MgZnIn2F6 [Fm-3m] by vdW-DF3-opt1 -> wavenumber of the lowest-lying optical phonon at the Brillouin zone centre (negative if imaginary) 59.02 cm^-1
RbK2LaCl6 [R3], +3% uniaxial strain along [0001] by r²SCAN -> wavenumber of the lowest-lying optical phonon at the Brillouin zone centre (negative if imaginary) 51.10 cm^-1, direction-averaged optical dielectric constant 2.305, long-wavelength index of refraction (isotropic average) 1.518, linear birefringence (e-ray index minus o-ray index) -0.001
AsVO4 [I4_1/amd] by SevenNet-l3i5 (machine-learned potential) -> wavenumber of the lowest-lying optical phonon at the Brillouin zone centre (negative if imaginary) -269.3 cm^-1
BeCdZn2Te4 [P-4m2] by r²SCAN -> wavenumber of the lowest-lying optical phonon at the Brillouin zone centre (negative if imaginary) 37.09 cm^-1, average lattice thermal conductivity at 300 K 6.696 W/m·K, in-plane (⊥ c) lattice thermal conductivity at 300 K 7.633 W/m·K, average lattice thermal conductivity of the isotopically pure crystal at 300 K 6.922 W/m·K
ordered Si0.5Ge0.5 [R-3m] by GFN1-xTB (tight binding) -> wavenumber of the lowest-lying optical phonon at the Brillouin zone centre (negative if imaginary) 48.73 cm^-1
YPdP [P6_3/mmc], on the lattice of LaPdP by HSE06 -> wavenumber of the lowest-lying optical phonon at the Brillouin zone centre (negative if imaginary) 63.41 cm^-1
Cd5HgSe4Te2 [P3m1], +4.5% uniaxial strain along [11-20], other dimensions held by PBEsol -> wavenumber of the lowest-lying optical phonon at the Brillouin zone centre (negative if imaginary) 18.45 cm^-1
Cd2SiTe4 [I-42m], on the lattice of Mg2SiTe4 by PBEsol -> wavenumber of the lowest-lying optical phonon at the Brillouin zone centre (negative if imaginary) 41.24 cm^-1, direction-averaged optical dielectric constant 8.732, long-wavelength index of refraction (isotropic average) 2.955, linear birefringence (e-ray index minus o-ray index) -0.092
WZrS2Se2 [P3m1], +1.6% biaxial strain in the (0001) plane by optB88-vdW -> wavenumber of the lowest-lying optical phonon at the Brillouin zone centre (negative if imaginary) 19.04 cm^-1
Mg2LaZn2 [I4/mmm], -3% biaxial strain in the (110) plane, other dimensions held by HSE06 -> wavenumber of the lowest-lying optical phonon at the Brillouin zone centre (negative if imaginary) 100.6 cm^-1
Ti4O5 [I4/m] by GFN1-xTB (tight binding) -> wavenumber of the lowest-lying optical phonon at the Brillouin zone centre (negative if imaginary) 119.0 cm^-1
Ba5V4O15 [P-3m1], on the lattice of Ba5Nb4O15 by PET-MAD-S 1.6+D3(BJ) (machine-learned potential) -> wavenumber of the lowest-lying optical phonon at the Brillouin zone centre (negative if imaginary) -323.6 cm^-1